Simulation summary

Compound, Symmetry, Case, Method, Remark, Result
Cd3 Se1 Te2, "Cc, no. 9", "cadmium-site vacancy, 4a site at (0.02, 0.42, 0.02)", r2SCAN+rVV10 with HSE06 band edges, -, transition level above valence band (+2/0) 0.13 eV; transition level below conduction band (+2/0) 1.34 eV; transition level above valence band (-1/-2) 0.83 eV; transition level below conduction band (-1/-2) 0.64 eV
ScInO2Cl2, Pmm2, -, r2SCAN+rVV10, -, electron mass within layers 0.48 m_e; electron density of states mass 0.55 m_e; effective density of conduction states at 300 K 1e+19 per cm³; distance to the next conduction band 1.01 eV; hole mass 1.7 m_e; hole mass within layers 1.3 m_e
Ba2 O6 Pt1 Ti1, "Fm-3m, no. 225", -, DFT (r2SCAN), doubtful, hole mass (harmonic mean over directions) 2.033 m_e
Si3 Th1 Ti1, "P63/mmc, no. 194", -, DFT (r2SCAN), -, plasma frequency 3.30 eV; rms Fermi velocity 3.84 ×10⁵ m/s; resistivity times mean free path 19.7 ×10⁻¹⁶ Ω m²; lowest plasma frequency 2.85 eV; highest plasma frequency 4.06 eV; resistivity times mean free path along best axis 13.6 ×10⁻¹⁶ Ω m²
Br4 Eu1 Sr1, "P2/m, no. 10", -, r2SCAN+rVV10, -, electron mass within layers 0.54 m_e; electron density of states mass 0.36 m_e; effective density of conduction states at 300 K 5.4e+18 per cm³; distance to the next conduction band of its spin 0.06 eV; distance to the conduction bottom of the other spin 0.28 eV; hole mass within layers 38 m_e
C1 Sn11, "P3m1, no. 156", -, HSEsol, -, density of states within about 0.4 eV of the Fermi level 0.152 states/eV per atom
orthorhombic Y3Ge5, -, "neutral yttrium-site vacancy, Wyckoff position 16b (0.01, 0.17, 0.51), in the Y-rich limit", DFT (r2SCAN), -, formation energy 3.58 eV
PbPd2O4, I41/a, -, DFT (r2SCAN), -, volume 12.2 Å³ per atom